Ag4NiTeO6 [P-1, no. 2] was studied in r2SCAN+U, where its hole mass (at 10° from [10−1]) equals 2.2 m_e, its hole mass (at 27° from a) equals 2.8 m_e and its hole mass (at 17° from the normal to the ac plane) equals 4.6 m_e.

Rb2Co2PdS4 [C2/m] was studied in r2SCAN shifted to the HSE06 gap, where its calculated onset above band gap equals 0.22 eV, its onset of direct absorption at 10 per μm equals 2.52 eV, its direct absorption at 589 nm equals 0.061 per μm and its efficiency of an ideal solar cell 0.5 μm thick by direct absorption equals 15.9 %.

barium cobalt oxide (Ba2CoO4) [Pnma, no. 62] was studied in HSE06 (on a learned potential's structures, which DFT didn't relax again where its forces were small, with any size correction from that potential's own relaxations, and in HSE06's lattice) (remark: here with no correction for the supercell's size), where its migration barrier for interstitial Cu along the easiest path, by HSE06 equals 0.561 eV.

Bi2S3(100) covered by ScSi(010) was studied in r2SCAN+rVV10, where its shortest distance across equals 2.47 Å.